Computed values

ZnPbBiSb (R3m, no. 160) / r2SCAN+rVV10 / shear modulus 15 GPa / Young's modulus 39 GPa
C14H8Cl4K2O5 (C2/c, no. 15) / r2SCAN+rVV10 / shear modulus 5.5 GPa / Young's modulus 15.0 GPa / Poisson ratio 0.36 / density 1.90 g/cm³ / hydrostatic bulk modulus 16.5 GPa / universal anisotropy index 4.2
ScZr2Co3 (P-3m1, no. 164) / r²SCAN / shear modulus 72.2 GPa / Young's modulus 182 GPa / Poisson ratio 0.26 / density 6.91 g/cm³ / hydrostatic bulk modulus 127 GPa / universal anisotropy index 0.01
Sr4Ru3O10 (Cmce, no. 64) / r²SCAN / shear modulus 67 GPa
AlI3Cl6 (P-1) / r²SCAN / shear modulus 1 GPa / Young's modulus 4 GPa
MgZrCu2 (P63/mmc, no. 194) / r²SCAN / shear modulus 55.4 GPa / Young's modulus 142 GPa / Poisson ratio 0.28 / density 6.15 g/cm³ / hydrostatic bulk modulus 107 GPa / universal anisotropy index 0.12
BaLaCu10 (Pmmm, no. 47) / r²SCAN / shear modulus 27 GPa / Young's modulus 75 GPa
Y2GeO5 (yttrium oxyorthogermanate) (P21/c, no. 14) / r²SCAN / shear modulus 49.0 GPa / Young's modulus 130 GPa / Poisson ratio 0.32 / density 5.10 g/cm³ / hydrostatic bulk modulus 114 GPa / universal anisotropy index 2.6; vs lab value: Y2GeO5 (phase not stated): density = 4.83 g/cm³
ScHfCoRu (F-43m, no. 216) / r²SCAN / shear modulus 79.0 GPa / Young's modulus 203 GPa / Poisson ratio 0.28 / density 9.88 g/cm³ / hydrostatic bulk modulus 156 GPa / universal anisotropy index 0.04
YSc2ZnC (P4/mmm, no. 123) / r²SCAN / shear modulus 65.9 GPa / Young's modulus 159 GPa / Poisson ratio 0.21 / density 4.29 g/cm³ / hydrostatic bulk modulus 90.4 GPa / universal anisotropy index 0.11
ordered RbMg0.5Hg0.5F3 (Fm-3m, no. 225) / r²SCAN / shear modulus 26.3 GPa / Young's modulus 69.9 GPa / Poisson ratio 0.33 / density 5.40 g/cm³ / hydrostatic bulk modulus 67.9 GPa / universal anisotropy index 0.14
AuV2O6 (P-1) / r2SCAN+U / shear modulus 20.3 GPa / Young's modulus 52.6 GPa / Poisson ratio 0.30 / density 5.35 g/cm³ / hydrostatic bulk modulus 23.1 GPa / universal anisotropy index 14
La2MgZn6 (P-3m1, no. 164) / r²SCAN / shear modulus 12.7 GPa / Young's modulus 35.6 GPa / Poisson ratio 0.40 / density 6.23 g/cm³ / hydrostatic bulk modulus 59.1 GPa / universal anisotropy index 16
VMoSiO5 (C2/c, no. 15) / r2SCAN+U / shear modulus 87 GPa / Young's modulus 224 GPa
LaRh3Zn2 (P6/mmm, no. 191) / r²SCAN / shear modulus 61.5 GPa / Young's modulus 162 GPa / Poisson ratio 0.32 / density 9.30 g/cm³ / hydrostatic bulk modulus 146 GPa / universal anisotropy index 0.06
Ti2MoAu (P4/mmm, no. 123) / r²SCAN / shear modulus 46.2 GPa / Young's modulus 127 GPa / Poisson ratio 0.38 / density 9.94 g/cm³ / hydrostatic bulk modulus 169 GPa / universal anisotropy index 0.50